With r2SCAN + spin-orbit coupling, we obtain for n-type carriers in NbO5As in P4/n, tetragonal a Seebeck coefficient α for a doping density of 1e+18/cm³ at 600 K of -611 uV/K, a Seebeck coefficient α for a doping density of 1e+19/cm³ at 600 K of -414 uV/K, a Seebeck coefficient α for a doping density of 1e+20/cm³ at 600 K of -223 uV/K and a Seebeck coefficient α for a doping density of 1e+21/cm³ at 600 K of -66 uV/K.

Calculations on MoGaScO6 in P42nm, tetragonal with r2SCAN yield an electron band mass of 1.70 m₀.

Calculations on Ag5Pd2 in C2/c, monoclinic with PBEsol (remark: without LO-TO splitting) yield a top zone-centre optical mode of 192 cm^-1.

Calculations on the (100) Mo2O11P2 surface in Pnma, orthorhombic with r2SCAN+U yield an E_surf of 0.26 J/m2.

Calculations on matlockite PbClF with r2SCAN yield an electron band mass of 0.45 m₀.

With HSEsol, we obtain for SnIrNb6 in Pm-3, cubic a calculated band gap of 0.00 eV.

Calculations on Ir2AlSc in P4/mmm, tetragonal with TPSS yield a DOS near E_F (about ±0.4 eV) of 0.182 states/eV per atom.

With PBEsol+DMFT at 600 K, we obtain for MnCs3I5 in I4/mcm, tetragonal (double counting: following, kelvin: 600) a relative DMFT spectral weight of the magnetic ions at the poorer gap edge (taken as 0 for no gap or a gap set by a wide band) of 10 %.

With r2SCAN, we obtain for W2ThSi2C in P4/mmm, tetragonal a calculated band gap of 0.00 eV.

With r2SCAN+rVV10, we obtain for MnTeSe4 in C2/m a relative change in magnetic moment per unit volumetric strain, (dM/M)/(dV/V) of 0.14 and a K of 29.3 GPa.

Calculations on TaCu2LaRa2O8 in P4/mmm, tetragonal with r2SCAN yield an enthalpy of formation of -2.59 eV/atom.

With RPA+ on r2SCAN's orbitals, we obtain for Ar migration by the interstitial mechanism in GaSb (zinc-blende, charge 0) a migration barrier in all three dimensions of 1.26 eV.

Calculations on Zr5Hf in P6/mmm, hexagonal with PBEsol + spin-orbit coupling yield an energy below which phonons contribute half of the electrical resistivity at 77 K of 13 meV.

Calculations on ordered Sb2S1.5Se0.5Te in R3m, rhombohedral with rVV10 (remark: without LO-TO splitting) yield a top zone-centre optical mode of 235 cm^-1.

Calculations on trirutile Ta2CuO6 with r2SCAN yield a minimum tantalum–oxygen bond distance d_min of 1.97 Å and a minimum copper–oxygen bond distance d_min of 2.07 Å.

Calculations on LiNbO3-type MgTiO3 in R3c (-1.5% uniaxial strain along [0001]) with r2SCAN yield a lowest Γ-point phonon frequency excluding acoustic modes (imaginary reported as negative) of 255.0 cm^-1, a Tr(κ_L)/3 at 300 K of 13.70 W/m·K, a phonon thermal conductivity κ_ph in the plane normal to c at 300 K of 13.78 W/m·K, a c-axis lattice thermal conductivity at 300 K of 13.53 W/m·K and an orientation-averaged phonon thermal conductivity at 300 K for isotopically pure material of 13.87 W/m·K. As measured, unstrained MgTiO3 (R-3) has a thermal conductivity of 7.53 W/(m K) (commercial dielectric ceramic grade) and a thermal conductivity of 6.7 W/(m K) (ceramic, 298 K, 1.7% porosity).

With PBEsol, we obtain for the (10-10) MoLu3La3Sb2 surface in P-62m, hexagonal an E_surf of 0.97 J/m2.

Calculations on Ti5TaCo4 in P4/mmm with r2SCAN yield an enthalpy of formation of -0.31 eV/atom.

Calculations on Fe8MnZn3O16 in P-4m2, tetragonal (temperature: 300 K) with r2SCAN+U yield a phonon frequency below which 50% of the heat is carried for a grain size of 100 nm of 88 cm^-1 and a phonon frequency below which 90% of the heat is carried for a grain size of 100 nm of 230 cm^-1.

Calculations on Ti4BaO6 in Pmm2, orthorhombic with r2SCAN+U yield a minimum titanium–oxygen bond distance d_min of 1.96 Å and a minimum barium–oxygen bond distance d_min of 2.84 Å.

Calculations on MnTi3Sn2P6O24 in R3, rhombohedral with r2SCAN+U yield a B/G ratio of 1.22, a v_l of 5.46 km s⁻¹, a shear-wave speed c_s of 3.41 km s⁻¹, a Debye-averaged speed of sound of 3.76 km s⁻¹, a Debye temperature (Θ_D) of 474 K and a minimum lattice thermal conductivity of 1.2 W/m·K.

Calculations on a Ti5Si3(10-11) contact on Ag3AsSe3(11-20) with r2SCAN+rVV10 with HSE06 band edges (remark: this method failed a lab check: a barrier's change between two metals on one substrate) yield an n-type Schottky barrier of 1.01 eV and a p-type Schottky barrier of 0.34 eV.

Calculations on melt-quenched amorphous Si67H20C13 (2.402 g/cm3) with r2SCAN+rVV10 (remark: a learned potential made the glass; the alloy has partly unmixed; this method failed its lab check; its conductivities tend to be low) yield an AF thermal conductivity at 300 K of 0.648 W/m·K and a 300 K thermal diffusivity of 0.342 mm²/s.

Calculations on TiRb2Sb2Se6 in C2/m, monoclinic with r2SCAN+rVV10 yield an effective mass of electrons along the crystallographic a axis of 1.6 m₀ and an electron effective mass along [010] of 2.3 m₀.

With r2SCAN, we obtain for CuNi2Hf in Pmmn, orthorhombic a R at λ = 450 nm of 52 %, a R at λ = 550 nm of 53 %, a R at λ = 633 nm of 56 % and a R at λ = 650 nm of 56 %.

With r2SCAN, we obtain for Hg3SeTe2 in I-4m2, tetragonal (uniaxially strained by -2.25% along [100]) a lowest Γ-point phonon frequency excluding acoustic modes (imaginary reported as negative) of 13.23 cm^-1.

With r2SCAN+rVV10, we obtain for NbK2I2Br4 in C2/m, monoclinic a ⟨q_Bader⟩(K) of 0.87 e, a ⟨q_Bader⟩(Nb) of 1.87 e, a ⟨q_Bader⟩(I) of -0.56 e and a ⟨q_Bader⟩(Br) of -0.62 e.

With PET-OMat-S (machine-learned potential), we obtain for SrNa2SeS in P3m1, trigonal ((1+1) SL) an enthalpy of formation of -1.47 eV/atom.

With r2SCAN+rVV10, we obtain for Cs2TlCl5 in Pnma an energy above the convex hull of 0.0 meV per atom, an E_coh per atom of 3.05 eV/atom, a volumetric mass density of 4.20 g/cm3 and a ΔE_f with SOC of -1.729 eV/atom.

With r2SCAN+U, we obtain for SrNi2TeO6 in R3 an effective density of states for holes at T = 300 K of 1.1e+21 cm⁻³, a VB1–VB2 splitting in the spin channel of the VBM of 0.00 eV and a depth of the opposite-spin valence-band top below the VBM of 0.11 eV.

With r2SCAN+rVV10 with HSE06 band edges, we obtain for monoclinic HfZrO4(001) [ferroelectric hafnia (100)]/MgS(100) a valence-band edge of the film above that of the substrate of -1.91 eV and a conduction-band edge of the film above that of the substrate of -0.0293 eV.

With r2SCAN, we obtain for Ga3CuP2Se2 in P-4m2, tetragonal a largest linear electro-optic coefficient of 2.85 pm/V, a maximum electro-optic figure of merit n³r of 82.2 pm/V and a highest n³r normalized by the relative permittivity in the field direction of 7.10 pm/V.